Crystal & Symmetry & Method & Result \\
\hline
O6 Sb1 Y1 Zr1 & P$\bar{3}$1m & DFT-PBEsol & cell volume (18 atoms) 241.2 Å³; volume per atom 13.40 Å³ \\
Cd1 Mg1 Se5 Sn3 & Cm & PET-MAD-S 1.6 (machine-learned potential) & cell volume V (Z = 2) 508.1 Å³ \\
Ag3 Sn1 Sr4 & Pmm2 & DFT-r2SCAN & unit-cell volume (8 atoms) 260.6 Å³; volume per atom 32.57 Å³ \\
Co2 Fe1 Ni1 Pt4 & P2/m & PET-OMat-S (machine-learned potential) & conventional cell volume (8 atoms) 106.1 Å³ \\